Simulation summary

B2Ca2FeO6 (space group P-1, no. 2) / r2SCAN+U / distance to the next valence band of its spin 1.11 eV
FeO12P4 (space group C2/c, no. 15) / r2SCAN+U / distance to the next valence band of its spin 0.00 eV
barium iron rhodium oxide (BaFeRhO6) (space group P312, no. 149) / r2SCAN+U / distance to the next valence band of its spin 0.12 eV
ordered Rb1.5K0.5NpTe3 (space group C2/m, no. 12) / r2SCAN+rVV10 / distance to the next valence band of its spin 0.03 eV
Co3O13P3Sr (space group P21/m, no. 11) / r2SCAN+U / distance to the next valence band of its spin 0.01 eV
copper zinc tungsten oxide (CuZnW2O8) (space group P1, no. 1) / r2SCAN meta-GGA / distance to the next valence band of its spin 0.35 eV
rubidium beryllium manganese chloride (RbBe2MnCl8) (space group P-1, no. 2) / r2SCAN+U+rVV10 / distance to the next valence band of its spin 0.18 eV / distance to the valence top of the other spin 0.19 eV
manganese neptunium iodide (MnNpI6) (space group P-31m, no. 162) / r2SCAN+U+rVV10 / distance to the next valence band of its spin 0.00 eV
AsCrO6Ti (space group P-31c, no. 163) / r2SCAN+U / distance to the next valence band of its spin 0.00 eV
tetragonal Ba2YCu3O6 (space group P4/mmm) / r2SCAN meta-GGA / distance to the next valence band of its spin 0.00 eV
lithium cobalt ruthenium oxide (Li4CoRuO6) (space group C2, no. 5) / r2SCAN+U / distance to the next valence band of its spin 0.04 eV
Ba2AcUO6 (space group P21/c) / r2SCAN+U / distance to the next valence band of its spin 0.00 eV / distance to the valence top of the other spin 1.14 eV
PdPO4·H2O (space group C2/c, no. 15) / r2SCAN meta-GGA / distance to the next valence band of its spin 0.00 eV
zinc rhenium fluoride (ZnReF6) (space group R-3, no. 148) / r2SCAN meta-GGA / distance to the next valence band of its spin 0.01 eV
barium iron fluoride (Ba2FeF6) (space group Cmce, no. 64) / r2SCAN+U / distance to the next valence band of its spin 0.00 eV / distance to the valence top of the other spin 1.05 eV
lithium manganese uranium sulfide (Li3Mn2US6) (space group C2/m, no. 12) / r2SCAN meta-GGA / distance to the next valence band of its spin 0.13 eV